At the r2SCAN level, Pd₃Sc₂Si₅ in Ibam shows an electric field gradient Vzz at Sc of -2.02 ×10²¹ V/m², a Sc-site field-gradient asymmetry parameter of 0.77, an absolute value of eQV_zz/h at the scandium nucleus of 10.7 MHz and a highest ν_NQR(Sc) of 2.16 MHz. At the PET-OMat-S (machine-learned potential) level, Al₃Fe₅ in Cmmm shows a shear modulus (VRH average) of 83.38 GPa, a Hill Young's modulus EH of 208.2 GPa, an isotropic Poisson ratio (VRH) of 0.248, a vL (polycrystal) of 6.220 km s⁻¹, a transverse acoustic velocity vT in polycrystalline form of 3.599 km s⁻¹ and a θD from elastic constants of 525.2 K.